{"formula": "CoPdRhS4", "sg": "Imma", "xc": "r2SCAN meta-GGA", "volume of the conventional unit cell [Å³]": 460.3, "number of atoms in the cell": 28, "volume per atom [Å³]": 16.44}
{"formula": "Cs₄ZnAsP", "sg": "R3m, no. 160", "xc": "HSE06 hybrid DFT", "volume of the conventional unit cell (hexagonal axes, 21 atoms) [Å³]": 948.5}